Calculated properties

Crystal, Space group, Method, Result, experimental value
tetragonal LiOH, "I4₁/acd, No. 142", "PBEsol, harmonic", ratio of the lowest phonon gap's upper edge to its lower (1 if there is no gap) by PBEsol 3.62; zero-point energy by PBEsol 146.3 meV per atom; vibrational entropy at 298 K by PBEsol 37.8 J/(mol K), "LiOH (SnO type, P4/nmm): standard entropy = 42.7 J/(mol K) (298 K)"
orthorhombic LiNdO₂, "Pmmn, No. 59", "PBEsol, harmonic", ratio of the lowest phonon gap's upper edge to its lower (1 if there is no gap) by PBEsol 1; zero-point energy by PBEsol 60.7 meV per atom; vibrational entropy at 298 K by PBEsol 78.4 J/(mol K), -
rock-salt SrTe, -, PBE, mean linear thermal expansion coefficient at 300 K 16.55 10⁻⁶/K; mean Grüneisen parameter at 300 K 1.497; heat capacity at constant pressure at 300 K 50.12 J/(mol K); entropy at 298.15 K 93.96 J/(mol K), -
tetragonal La₄ThP₃S₂, "I4/mmm, No. 139", "PBEsol, quasi-harmonic to first order, at constant pressure", heat capacity at constant pressure at 300 K by PBEsol 239 J/(mol K), -